{"compound": "Mo₃V₃Si₂", "space_group": "R32", "system": "+5.4% shear strain between [1-100] and [0001]", "method": "hybrid DFT (HSE06)", "calculated band gap [eV]": 0.00}
{"compound": "SnMgBa₂S₅", "space_group": "Cmc2₁", "system": "at 300 K", "method": "r²SCAN+rVV10", "frequency below which heat is carried (50%) [cm-1]": 40, "frequency below which heat is carried (90%) [cm-1]": 148}
{"compound": "BaB₂Se₆", "space_group": "Cmce", "method": "hybrid DFT (HSE06)", "calculated band gap [eV]": 2.71}
{"compound": "Al₃Fe₄", "space_group": "I4/mmm", "method": "DFT (r2SCAN)", "density [g/cm³]": 5.67, "energy above competing phases [meV/atom]": 38, "cohesive energy [eV/atom]": 4.40, "states at Fermi level [per eV per atom]": 0.33}
{"compound": "ZnCd₂Hg₂Se₅", "space_group": "C2", "method": "HSEsol", "formation energy [eV per atom]": -0.59}
{"compound": "Ga₂CuPd₉", "space_group": "P4/mmm", "method": "DFT (r2SCAN)", "formation energy [eV per atom]": -0.31}
{"compound": "Ca3Cu2Zn9", "space_group": "Immm", "method": "DFT (r2SCAN)", "permittivity at 633 nm (ε1)": -16, "permittivity at 633 nm (ε2)": 14}
{"compound": "Pd₂Ga/ZnTe(110)", "method": "DFT (r2SCAN)", "interface energy [J/m²]": 0.99}